Calculated properties

With r²SCAN, we obtain for CoTi$_5$Se$_{10}$ [P-1] a net magnetic moment of 0.00 μB per formula unit. With r²SCAN+rVV10, we obtain for KBa4Sb3O [I4/mcm] a net magnetic moment of 0.00 μB per formula unit. With r²SCAN+rVV10, we obtain for Lu$_2$MgTe$_4$ [P2/m] a net magnetic moment of 0.00 μB per formula unit. With r²SCAN+rVV10, we obtain for Sc$_3$SbS$_6$ [C2/m] a net magnetic moment of 0.00 μB per formula unit. Calculations on MnPbSeTe [Pmn2$_1$] with rVV10 (remark: not the ground state) yield a net magnetic moment of 4.97 μB per formula unit. With HSE06, we obtain for RaMnSbF [P4/nmm] (remark: not the ground state) a net magnetic moment of 4.95 μB per formula unit. Calculations on LaSc2RuO6 [R3] with HSE06+D3(BJ)-ATM (remark: another spin order may be lower) yield a net magnetic moment of 1.0 μB per formula unit. Calculations on Mn$_3$Cr$_8$Si$_5$ [Pm-3m] with HSE06 (remark: another spin order may be lower) yield a net magnetic moment of 19.00 μB per formula unit. Calculations on Ca$_3$Cu$_2$O$_4$Cl$_2$ [I4/mmm] with r²SCAN+rVV10 yield a net magnetic moment of 0.00 μB per formula unit. With PBE, we obtain for LiNbO3-type GaFeO$_3$ (remark: not the ground state) a net magnetic moment of 4.97 μB per formula unit. Calculations on ScVRu$_2$ [P4/mmm] with r²SCAN yield a net magnetic moment of 0.00 μB per formula unit. With vdW-DF-cx, we obtain for FeSi2 [Cmce] a net magnetic moment of 0.00 μB per formula unit. With r²SCAN, we obtain for HfNbO4 [P21/c] (remark: the magnetic order is undecided) a net magnetic moment of 0.00 μB per formula unit. With r²SCAN+rVV10, we obtain for BaMgSb2 [P21/m] a net magnetic moment of 0.00 μB per formula unit. With r²SCAN, we obtain for Ti$_5$VSe$_{10}$ [P-1] a net magnetic moment of 0.00 μB per formula unit. Calculations on Er4Mn3Rh13B4 [Amm2] with r²SCAN (remark: 4f moments left out) yield a net magnetic moment of 0.00 μB per formula unit. Calculations on Ra$_4$TiSi$_3$O$_{12}$ [Pm] with HSE06 yield a net magnetic moment of 0.00 μB per formula unit. With r²SCAN, we obtain for Mg$_2$RhPdSb$_2$ [P-4m2] a net magnetic moment of 0.00 μB per formula unit. With r²SCAN, we obtain for HfMnPt$_2$ [Fm-3m] a net magnetic moment of 4.69 μB per formula unit. With LDA (VWN), we obtain for ZnMoF$_6$ [C2/m] (remark: other calculations of this phase find no net moment) a net magnetic moment of 2.0 μB per formula unit. With r²SCAN+rVV10, we obtain for NaLi2NbSe4 [I-42m] a net magnetic moment of 0.00 μB per formula unit. Calculations on MgErIr$_4$ [F-43m] with HSE06 (remark: another spin order may be lower) yield a net magnetic moment of 2.7 μB per formula unit. With LDA, we obtain for Pb2CuTeO6 [I4/m] (remark: other calculations of this phase find no net moment) a net magnetic moment of 1.00 μB per formula unit. With r²SCAN, we obtain for Ca2Y2BeN4 [P4/nmm] a net magnetic moment of 0.00 μB per formula unit.